First-principles data

* orthorhombic CsAu2As (Cmcm): PET-MAD-S 1.6+D3(BJ) (machine-learned potential) volume of the unit cell 514.8 Å³, number of formula units Z 4, volume per atom 32.17 Å³
* tetragonal SrHfSb6 (P4/mmm): PET-OMat-S (machine-learned potential) cell volume V 218.4 Å³, number of atoms in the cell 8
* hexagonal ScTiSnN (P6_3mc): r2SCAN unit-cell volume (Z = 2) 124.3 Å³
* rhombohedral Pb4CdS2Se3 (R-3m): AM05+U cell volume V (hexagonal axes) 784.7 Å³, number of formula units Z 3
* tetragonal ZrAuAg (I4mm): LDA volume of the conventional unit cell (6 atoms) 107.0 Å³
* orthorhombic AgAl3 (Pmmn): PET-OMAD-S (machine-learned potential) unit cell volume (Z = 2) 129.3 Å³, volume per atom 16.16 Å³
* rhombohedral ErBi3O6 (R-3): HSE06 volume of the unit cell (hexagonal axes) 1039 Å³, number of atoms in the cell 60
* trigonal Zn2HgS2Te (P3m1): PET-OMAD-S (machine-learned potential) unit cell volume 141.6 Å³, number of formula units Z 1
* Ta2Mo (P4/mmm): HSE06 unit-cell volume (Z = 2) 102.3 Å³
* tetragonal Cu4O3 (I4_1/amd): PBEsol unit-cell volume 329.3 Å³, number of atoms in the cell 28
* W5SiB2 (I4/mcm): r2SCAN cell volume 402.9 Å³, number of atoms in the cell 32
* orthorhombic Al4PN2Sb (Pmm2): PET-OMat-S (machine-learned potential) unit-cell volume 131.9 Å³, number of atoms in the cell 8
* Ge: PBEsol conventional cell volume 187.8 Å³, number of atoms in the cell 8
* RbKNaRhH6 (P3m1): r2SCAN cell volume V (10 atoms) 171.4 Å³, volume per atom 17.14 Å³
* Ni2PCl (P3m1): PBEsol volume of the conventional unit cell 58.84 Å³, number of atoms in the cell 4
* monoclinic YbNi2H6 (C2/m): r2SCAN volume of the unit cell (Z = 2) 136.4 Å³
* tetragonal Hf2CN (P4/nmm): r2SCAN cell volume (8 atoms) 95.79 Å³, volume per atom 11.97 Å³
* trigonal Ge4Si3C (P3m1): GFN1-xTB (tight binding) volume of the unit cell (8 atoms) 162.3 Å³
* trigonal MgTiCu2Ga2 (P-3m1): PBEsol volume of the unit cell (6 atoms) 89.17 Å³, volume per atom 14.86 Å³
* tetragonal MgPd5Ga2 (I4/mmm): PBEsol unit-cell volume (Z = 2) 233.6 Å³
* Sn4SiSe10 (P-3m1): MACE-MPA-0+D3(BJ) (machine-learned potential) cell volume V 371.9 Å³, number of formula units Z 1
* KY3S3TeSe (P-6): PBEsol cell volume V 352.5 Å³, number of atoms in the cell 9
* orthorhombic Zr3VCN3 (Amm2): PBE unit-cell volume 185.3 Å³, number of atoms in the cell 16
* orthorhombic Sr2CaTi3O9 (Cmmm): rigid-ion Morse (force field) cell volume (30 atoms) 355.4 Å³
* tetragonal Na2Mn2MoN4 (I-42m): r2SCAN cell volume V 288.4 Å³, number of atoms in the cell 18
* wurtzite GaP (P6_3mc): HSE03 cell volume V (4 atoms) 81.86 Å³
* hexagonal KBeSi (P-6m2): r2SCAN unit cell volume 71.16 Å³, number of formula units Z 1, volume per atom 23.72 Å³
* trigonal Sn3TiS4Se4 (P-3m1): PET-OMAD-S+D3(BJ) (machine-learned potential) unit cell volume 257.9 Å³, number of atoms in the cell 12
* hexagonal Nb3Ir3Ge2Si (P-62m): PBEsol volume of the conventional unit cell 135.8 Å³, number of atoms in the cell 9
* orthorhombic Fr3CoO3(O2) (Ima2): r²SCAN+U unit cell volume (Z = 4) 1011 Å³
* CdZnTeSe (Cc): r²SCAN+rVV10 unit cell volume 449.0 Å³, number of formula units Z 4
* BiVO4 (C2): r2SCAN unit cell volume 469.4 Å³, number of atoms in the cell 36